Computed values

Crystal, Space group, Method, Largest longitudinal-mode acousto-optic figure of merit [10⁻¹⁵ s³/kg], Brillouin figure (n⁷p²/ρv)_max [10⁻⁹ m² s/kg]
Hf(CN2)2, "Pbcn, #60", r2SCAN+rVV10, 18.93, 487.5